Calculated properties

Calculations on TiW<sub>2</sub>C<sub>2</sub> (Immm, #71) with r²SCAN+D3(BJ) yield a unit-cell volume of 115.9 Å³ and a number of atoms in the cell of 10.
With r²SCAN+rVV10, we obtain for RbGdCdSe<sub>3</sub> (Cmcm, #63) a unit cell volume (Z = 4) of 715.2 Å³ and a volume per atom of 29.80 Å³.
With GGA-PBE, we obtain for Pb<sub>3</sub>Ge<sub>2</sub>Sn (P3m1, #156) a unit cell volume of 211.5 Å³, a number of atoms in the cell of 6 and a volume per atom of 35.24 Å³.
With GGA-PBE, we obtain for Tm<sub>2</sub>RuCo<sub>2</sub>Si<sub>5</sub> (Ibam, #72) a cell volume V (Z = 4) of 605.2 Å³.
Calculations on Mg<sub>2</sub>AgBr<sub>5</sub> (Cmcm, #63) with vdW-DF2 yield a cell volume (32 atoms) of 953.0 Å³.
With SCAN, we obtain for LuPd<sub>3</sub> (Pm-3m, #221) a cell volume V of 65.36 Å³ and a number of formula units Z of 1.
Calculations on KTlPbI4 (Cm) with PBE0 yield a conventional cell volume (Z = 2) of 629.7 Å³.
With HSE06, we obtain for Hf6Nb2MoIn3 (Cmmm) a volume of the unit cell of 496.9 Å³ and a number of atoms in the cell of 24.
Calculations on Bi₂BeTaVO₉ (Cm) with r²SCAN+rVV10 yield a unit-cell volume (56 atoms) of 648.5 Å³ and a volume per atom of 11.58 Å³.
Calculations on ZrRuSi (P-62m, #189) with r²SCAN yield a volume of the conventional unit cell (9 atoms) of 142.8 Å³.
With r²SCAN+D3(BJ), we obtain for Sb<sub>4</sub>S<sub>2</sub>SeTe<sub>3</sub> (Cm, #8) a cell volume of 580.1 Å³, a number of formula units Z of 2 and a volume per atom of 29.00 Å³.
With GGA-PBEsol, we obtain for strontium metatantalate (C2/m, #12) a unit cell volume (18 atoms) of 262.2 Å³ and a volume per atom of 14.57 Å³.